Calculated properties

| compound | symmetry | method | mean Bader basin volume (Ba) [Å³] | mean Bader basin volume (Ga) [Å³] | mean Bader basin volume (Nb) [Å³] | mean Bader basin volume (O) [Å³] |
|---|---|---|---|---|---|---|
| Ba2GaNbO6 | R-3m | r2SCAN | 22.0 | 7.2 | 8.7 | 13.0 |